Calculated properties

Formula; Space group; Functional; Remark; Result
AgCdInSe3; Cm; HSE06; -; "volume of the unit cell 342.7 Å³; number of atoms in the cell 12; volume per atom 28.56 Å³"
GeBi2As2I2; R-3m; vdW-DF-cx; -; "volume of the unit cell (hexagonal axes) 635.0 Å³; number of formula units Z 3"
K2LiAlAs2; Pmmn; r2SCAN+rVV10; -; volume of the unit cell (12 atoms) 318.5 Å³
C4H9Br3FMnN; P21; r2SCAN+rVV10; -; "volume of the unit cell 453.0 Å³; number of formula units Z 2"
TiWPt2Si2; P2_1/m; PBEsol; -; "volume of the unit cell (12 atoms) 173.4 Å³; volume per atom 14.45 Å³"
CuAs2; Pca2_1; HSE06; -; "volume of the unit cell (Z = 8) 478.3 Å³; volume per atom 19.93 Å³"
TiNbN; P3m1; RPBE; -; "volume of the unit cell (Z = 1) 39.85 Å³; volume per atom 13.28 Å³"
ScCuZnP2; P3m1; HSE06; -; "volume of the unit cell (5 atoms) 82.25 Å³; volume per atom 16.45 Å³"
TiCuAl2; P4/mmm; LDA; -; volume of the unit cell (Z = 1) 55.17 Å³
Cu3Ti4O12; Im-3; r2SCAN; -; "volume of the unit cell 392.9 Å³; number of atoms in the cell 38"
double perovskite Ba2EuSbO6; -; r2SCAN+D4; -; volume of the unit cell (Z = 4) 613.2 Å³
In2B2NSb3; P3m1; LDA; -; "volume of the unit cell 163.5 Å³; number of formula units Z 1"
BaSrScRuO6; F-43m; r2SCAN; not the ground state; "volume of the unit cell 525.0 Å³; number of atoms in the cell 40; volume per atom 13.13 Å³"
BaCa2Sb2; P-3m1; PET-MAD-S 1.6 (machine-learned potential); -; "volume of the unit cell 195.2 Å³; number of atoms in the cell 5; volume per atom 39.05 Å³"
Ti5ZnAl3; P6_3/mcm; r2SCAN; -; "volume of the unit cell 290.9 Å³; number of atoms in the cell 18"
InAlAsSb; R3m; PBEsol; -; "volume of the unit cell (hexagonal axes) 340.5 Å³; number of formula units Z 3"